Simulation summary

* tetragonal CaNiIrGe₂ (No. 119): r²SCAN interband part of Im ε(ω) at a photon energy of 0.5 eV 48, interband part of Im ε(ω) at a photon energy of 0.75 eV 33, interband part of Im ε(ω) at a photon energy of 1 eV 26, interband part of Im ε(ω) at a photon energy of 1.25 eV 20, interband part of Im ε(ω) at a photon energy of 1.5 eV 16, interband part of Im ε(ω) at a photon energy of 2 eV 11
* monoclinic CsPdS (No. 12): r²SCAN+rVV10 interband part of Im ε(ω) at a photon energy of 0.5 eV 0.11, interband part of Im ε(ω) at a photon energy of 0.75 eV 0.06, interband part of Im ε(ω) at a photon energy of 1 eV 1.3, interband part of Im ε(ω) at a photon energy of 1.25 eV 1.0, interband part of Im ε(ω) at a photon energy of 1.5 eV 0.50, interband part of Im ε(ω) at a photon energy of 2 eV 0.41
* tetragonal Sc₂RuAl₄Ge₂ (No. 139): r²SCAN interband part of Im ε(ω) at a photon energy of 3 eV 14, interband part of Im ε(ω) at a photon energy of 5 eV 11
* tetragonal ScNi₂IrB (No. 123): r²SCAN interband part of Im ε(ω) at a photon energy of 3 eV 14, interband part of Im ε(ω) at a photon energy of 5 eV 8.8
* tetragonal La₂Ni₃AgGe₄ (No. 115): r²SCAN interband part of Im ε(ω) at a photon energy of 0.5 eV 49, interband part of Im ε(ω) at a photon energy of 0.75 eV 38, interband part of Im ε(ω) at a photon energy of 1 eV 29, interband part of Im ε(ω) at a photon energy of 1.25 eV 20, interband part of Im ε(ω) at a photon energy of 1.5 eV 16, interband part of Im ε(ω) at a photon energy of 2 eV 13
* monoclinic Au₅In₂Al (No. 8): r²SCAN interband part of Im ε(ω) at a photon energy of 3 eV 8.7, interband part of Im ε(ω) at a photon energy of 5 eV 4.3
* rhombohedral Au (No. 166): r²SCAN interband part of Im ε(ω) at a photon energy of 0.5 eV 0.00, interband part of Im ε(ω) at a photon energy of 0.75 eV 0.00, interband part of Im ε(ω) at a photon energy of 1 eV 0.00, interband part of Im ε(ω) at a photon energy of 1.25 eV 0.00, interband part of Im ε(ω) at a photon energy of 1.5 eV 0.00, interband part of Im ε(ω) at a photon energy of 2 eV 0.50
* tetragonal NpOSe (No. 129): r²SCAN interband part of Im ε(ω) at a photon energy of 0.5 eV 7.4, interband part of Im ε(ω) at a photon energy of 0.75 eV 8.5, interband part of Im ε(ω) at a photon energy of 1 eV 8.3, interband part of Im ε(ω) at a photon energy of 1.25 eV 7.9, interband part of Im ε(ω) at a photon energy of 1.5 eV 8.5, interband part of Im ε(ω) at a photon energy of 2 eV 8.1
* orthorhombic Zr₃AuC (No. 63): r²SCAN interband part of Im ε(ω) at a photon energy of 3 eV 9.8, interband part of Im ε(ω) at a photon energy of 5 eV 8.5
* orthorhombic Ti₃V₂Mo₃ (No. 71): r²SCAN interband part of Im ε(ω) at a photon energy of 0.5 eV 130, interband part of Im ε(ω) at a photon energy of 0.75 eV 69, interband part of Im ε(ω) at a photon energy of 1 eV 43, interband part of Im ε(ω) at a photon energy of 1.25 eV 32, interband part of Im ε(ω) at a photon energy of 1.5 eV 30, interband part of Im ε(ω) at a photon energy of 2 eV 27
* Pd12Ga3Sb (P4/mmm): r²SCAN interband part of Im ε(ω) at a photon energy of 0.5 eV 37, interband part of Im ε(ω) at a photon energy of 0.75 eV 35, interband part of Im ε(ω) at a photon energy of 1 eV 32, interband part of Im ε(ω) at a photon energy of 1.25 eV 44, interband part of Im ε(ω) at a photon energy of 1.5 eV 45, interband part of Im ε(ω) at a photon energy of 2 eV 29
* tetragonal ScTi₃Rh₄ (No. 123): r²SCAN interband part of Im ε(ω) at a photon energy of 0.5 eV 41, interband part of Im ε(ω) at a photon energy of 0.75 eV 31, interband part of Im ε(ω) at a photon energy of 1 eV 26, interband part of Im ε(ω) at a photon energy of 1.25 eV 28, interband part of Im ε(ω) at a photon energy of 1.5 eV 22, interband part of Im ε(ω) at a photon energy of 2 eV 15
* monoclinic La₄Bi₂SbTe (No. 10): r²SCAN+rVV10 interband part of Im ε(ω) at a photon energy of 0.5 eV 1.2, interband part of Im ε(ω) at a photon energy of 0.75 eV 0.37, interband part of Im ε(ω) at a photon energy of 1 eV 0.40, interband part of Im ε(ω) at a photon energy of 1.25 eV 2.7, interband part of Im ε(ω) at a photon energy of 1.5 eV 5.9, interband part of Im ε(ω) at a photon energy of 2 eV 9.3
* hexagonal LaNi₂Al₉ (No. 191): r²SCAN interband part of Im ε(ω) at a photon energy of 3 eV 16, interband part of Im ε(ω) at a photon energy of 5 eV 6.1
* tetragonal Co₄Ni₄Rh (No. 139): r²SCAN interband part of Im ε(ω) at a photon energy of 3 eV 15, interband part of Im ε(ω) at a photon energy of 5 eV 4.8
* PdPtIn (C2/m): r²SCAN interband part of Im ε(ω) at a photon energy of 3 eV 11, interband part of Im ε(ω) at a photon energy of 5 eV 7.1
* tetragonal Fe₃Ni₄ (No. 139): r²SCAN interband part of Im ε(ω) at a photon energy of 3 eV 15, interband part of Im ε(ω) at a photon energy of 5 eV 5.7
* tetragonal Sc₄HfPd₅ (No. 123): r²SCAN interband part of Im ε(ω) at a photon energy of 0.5 eV 23, interband part of Im ε(ω) at a photon energy of 0.75 eV 12, interband part of Im ε(ω) at a photon energy of 1 eV 15, interband part of Im ε(ω) at a photon energy of 1.25 eV 9.9, interband part of Im ε(ω) at a photon energy of 1.5 eV 7.2, interband part of Im ε(ω) at a photon energy of 2 eV 5.2
* rhombohedral CuZnTe₂ (No. 160): r²SCAN+rVV10 interband part of Im ε(ω) at a photon energy of 0.5 eV 26, interband part of Im ε(ω) at a photon energy of 0.75 eV 19, interband part of Im ε(ω) at a photon energy of 1 eV 11, interband part of Im ε(ω) at a photon energy of 1.25 eV 3.8, interband part of Im ε(ω) at a photon energy of 1.5 eV 1.5, interband part of Im ε(ω) at a photon energy of 2 eV 0.57
* orthorhombic PdAu₃Zn₄ (No. 51): r²SCAN interband part of Im ε(ω) at a photon energy of 0.5 eV 78, interband part of Im ε(ω) at a photon energy of 0.75 eV 24, interband part of Im ε(ω) at a photon energy of 1 eV 9.5, interband part of Im ε(ω) at a photon energy of 1.25 eV 5.3, interband part of Im ε(ω) at a photon energy of 1.5 eV 3.9, interband part of Im ε(ω) at a photon energy of 2 eV 2.6
* Pt6CuAl5 (Immm): r²SCAN interband part of Im ε(ω) at a photon energy of 3 eV 13, interband part of Im ε(ω) at a photon energy of 5 eV 6.3
* cubic RhPdAuBi (No. 216): r²SCAN interband part of Im ε(ω) at a photon energy of 0.5 eV 85, interband part of Im ε(ω) at a photon energy of 0.75 eV 34, interband part of Im ε(ω) at a photon energy of 1 eV 39, interband part of Im ε(ω) at a photon energy of 1.25 eV 21, interband part of Im ε(ω) at a photon energy of 1.5 eV 22, interband part of Im ε(ω) at a photon energy of 2 eV 18
* orthorhombic Y₃Au₄Zn₂ (No. 38): r²SCAN interband part of Im ε(ω) at a photon energy of 3 eV 9.0, interband part of Im ε(ω) at a photon energy of 5 eV 7.0
* rhombohedral Ca₂LaZn₂Ga₂ (No. 166): r²SCAN interband part of Im ε(ω) at a photon energy of 0.5 eV 47, interband part of Im ε(ω) at a photon energy of 0.75 eV 31, interband part of Im ε(ω) at a photon energy of 1 eV 27, interband part of Im ε(ω) at a photon energy of 1.25 eV 31, interband part of Im ε(ω) at a photon energy of 1.5 eV 20, interband part of Im ε(ω) at a photon energy of 2 eV 14
* orthorhombic Mn₅B₆ (No. 65): r²SCAN interband part of Im ε(ω) at a photon energy of 0.5 eV 65, interband part of Im ε(ω) at a photon energy of 0.75 eV 44, interband part of Im ε(ω) at a photon energy of 1 eV 31, interband part of Im ε(ω) at a photon energy of 1.25 eV 28, interband part of Im ε(ω) at a photon energy of 1.5 eV 24, interband part of Im ε(ω) at a photon energy of 2 eV 19
* tetragonal ScPt₆Cu (No. 123): r²SCAN interband part of Im ε(ω) at a photon energy of 3 eV 17, interband part of Im ε(ω) at a photon energy of 5 eV 7.7
* monoclinic Mg₄Ag₂In₅ (No. 10): r²SCAN interband part of Im ε(ω) at a photon energy of 3 eV 6.6, interband part of Im ε(ω) at a photon energy of 5 eV 1.6
* tetragonal Hf₃Pd₁₂Al (No. 123): r²SCAN interband part of Im ε(ω) at a photon energy of 0.5 eV 21, interband part of Im ε(ω) at a photon energy of 0.75 eV 17, interband part of Im ε(ω) at a photon energy of 1 eV 12, interband part of Im ε(ω) at a photon energy of 1.25 eV 13, interband part of Im ε(ω) at a photon energy of 1.5 eV 21, interband part of Im ε(ω) at a photon energy of 2 eV 32
* tetragonal Sc₂IrPt₃Sn₄ (No. 115): r²SCAN interband part of Im ε(ω) at a photon energy of 3 eV 13, interband part of Im ε(ω) at a photon energy of 5 eV 7.8
* monoclinic Hf₂TiN₂ (No. 12): r²SCAN interband part of Im ε(ω) at a photon energy of 0.5 eV 45, interband part of Im ε(ω) at a photon energy of 0.75 eV 39, interband part of Im ε(ω) at a photon energy of 1 eV 30, interband part of Im ε(ω) at a photon energy of 1.25 eV 25, interband part of Im ε(ω) at a photon energy of 1.5 eV 23, interband part of Im ε(ω) at a photon energy of 2 eV 17
* tetragonal Zr₂VAg (No. 123): r²SCAN interband part of Im ε(ω) at a photon energy of 3 eV 18, interband part of Im ε(ω) at a photon energy of 5 eV 7.9
* tetragonal SrNi₆As₂ (No. 123): r²SCAN interband part of Im ε(ω) at a photon energy of 0.5 eV 75, interband part of Im ε(ω) at a photon energy of 0.75 eV 51, interband part of Im ε(ω) at a photon energy of 1 eV 35, interband part of Im ε(ω) at a photon energy of 1.25 eV 27, interband part of Im ε(ω) at a photon energy of 1.5 eV 22, interband part of Im ε(ω) at a photon energy of 2 eV 14